{"formula": "double perovskite CaO6ReSr2", "case": "(10-1) surface, top layer O, then O and O", "xc": "r2SCAN meta-GGA", "surface energy per unit area [J/m^2]": 1.18}